Simulation summary

Crystal, Symmetry, Case, Theory, Result
AgPdCa2P2, "P-6m2, hexagonal", -, rVV10, mean density of states in a window of roughly ±0.2 eV centred on E_F 0.329 states/eV per atom
Pd2PtSc, "P4/mmm, tetragonal", at 15 GPa, r2SCAN+SOC, mean density of states in a window of roughly ±0.2 eV centred on E_F 0.639 states/eV per atom; average v_F 3.958 10⁵ m/s
InB3Sb4, "R3m, rhombohedral", at 10 GPa, PBEsol, mean density of states in a window of roughly ±0.2 eV centred on E_F 0.271 states/eV per atom
AlIr4Ti5, "P4/mmm, tetragonal", -, r2SCAN, mean density of states in a window of roughly ±0.2 eV centred on E_F 1.030 states/eV per atom
W3Hf2Ta, "P4/mmm, tetragonal", on the lattice of TaNb2W3, HSE06, mean density of states in a window of roughly ±0.2 eV centred on E_F 1.022 states/eV per atom
D019 SnV3, "P6_3/mmc, hexagonal", "-1.5% biaxial strain in the (0001) plane, other dimensions held", PBEsol, mean density of states in a window of roughly ±0.2 eV centred on E_F 1.377 states/eV per atom; E(ε) − E(0) 8.195 meV per atom; average of the two in-plane principal stresses (tension taken as positive) -5.768 GPa
Zr3Hf2Se4Te6, "Cm, monoclinic", "two-dimensional crystal, 1 layer", r2SCAN, mean density of states in a window of roughly ±0.2 eV centred on E_F 0.157 states/eV per atom
P2Te, "P2_1/m, monoclinic", on the lattice of P2Se, LDA, mean density of states in a window of roughly ±0.2 eV centred on E_F 0.297 states/eV per atom
Co2LaGe2, "I4/mmm, tetragonal", -, r2SCAN, mean density of states in a window of roughly ±0.2 eV centred on E_F 0.703 states/eV per atom
IrCrTa2, "P4/mmm, tetragonal", -2.4% biaxial strain in the (001) plane, LDA, mean density of states in a window of roughly ±0.2 eV centred on E_F 0.609 states/eV per atom; average v_F 3.779 10⁵ m/s; E(ε) − E(0) 12.41 meV per atom; average of the two in-plane principal stresses (tension taken as positive) -6.103 GPa
In2GeSTe2, P3m1, -, r2SCAN+SOC, mean density of states in a window of roughly ±0.2 eV centred on E_F 0.276 states/eV per atom
TaAl, I41/amd, -, MS2, mean density of states in a window of roughly ±0.2 eV centred on E_F 0.583 states/eV per atom; average v_F 4.948 10⁵ m/s